Simulation summary

Compound; Symmetry; Method; Remark; Net magnetic moment [μB/formula unit]
Fe5Si3; #65; r²SCAN; -; 0.00
NiCO3; R-3c; revPBE; in its own antiferromagnetic order; 0.00
MnPdCl6; R-3; PBE+U; -; 0.00
Rb2MoF4Br2; I4/mmm; HISS; -; 2.00
Ag2Mo2NiO8; #2; r²SCAN; another spin order may be lower; 2.00
CrBiO3; Pm-3m; LAK; -; 0.00
Lu3Pd2PtP3; Amm2; r²SCAN; -; 0.00
P5Ti2V3; #20; r²SCAN+rVV10; -; 0.00
BN2S2OF7; P21/m; r²SCAN+rVV10; -; 0.00
Mg4NbV4P15O48; P1; r²SCAN+U; the magnetic order is undecided; 12.00
Fe2HgF6; P42/mnm; r²SCAN; -; 0.00
SrCuO6I; P312; r²SCAN; "doubtful: two programs disagree under PBEsol; other calculations of this phase find no net moment"; 2.00
CrCs12F28Ir3; #71; r²SCAN; the magnetic order is undecided; 1.00
MoO8V2; #164; r²SCAN+rVV10; -; 0.00
Co2La2O5; #15; r²SCAN; another spin order may be lower; 4.00
Mn2CoS3O3; Cm; r²SCAN; "doubtful: the run may have ended in a false, metastable or unconverged electronic or spin state; another spin order may be lower"; 6.76